Calculated properties

Sr$_2$PdSn$_6$ in Cmce, orthorhombic | PBEsol | volume: 28 Å³/atom
SrAu$_2$In$_3$ in C2/m, monoclinic | r²SCAN | nearest neighbours (Au–In): 2.71 Å | nearest neighbours (Sr–Au): 3.37 Å
BaP$_8$ (100) surface in P-1, triclinic, terminated by P over P, from the bulk band edges | HSE06 | surface ionization energy: 4.9 eV
LuYMgS$_4$ in Imma, orthorhombic | r²SCAN | formation energy: -2.2 eV/atom
BaLaHOF$_2$ in R-3m, rhombohedral, K$_\text{Ba}$ defect | derived from HSE06, and from the study of a defect (r2SCAN+rVV10, against HSE06's band edges) | distance of the dopant's acceptor level from the nearer band edge: 1.49 eV
Sc$_2$RuAg in Fm-3m, cubic | r²SCAN | nearest neighbours (Sc–Ag): 2.85 Å | nearest neighbours (Sc–Ru): 2.85 Å
melt-quenched amorphous SiO$_2$-B$_2$O$_3$ (molar ratio 86.4:13.6) | r2SCAN+rVV10 (remark: a learned potential made the glass) | electronic dielectric constant: 2.17 | static dielectric constant: 3.78
Ta0.25W0.75Se2 in P63/mmc, random alloy | r2SCAN+rVV10 | formation energy: -0.7 eV/atom
TlPt2Se3 in P-3m1, N on Se's site | r2SCAN with HSE06 band edges | transition level above valence band (0/-1): 0.79 eV | transition level below conduction band (0/-1): 0.20 eV
VFeIrAl in F-43m, cubic | r2SCAN with spin–orbit coupling | magnetic anisotropy constant: -3.27 MJ/m³
LaFeRhSi$_2$ in I-4m2, tetragonal | r²SCAN | calculated band gap: 0.0 eV
YCu2Si2 in I4/mmm | r²SCAN | phonon energy below which half of the resistivity at 77 K lies: 16 meV